Ba2MgC6O6N6 [No. 148] by diffusion Monte Carlo on cohesion (with LDA's fixed nodes, against r2SCAN) => ΔE_coh (DMC − DFT) -0.08 eV atom⁻¹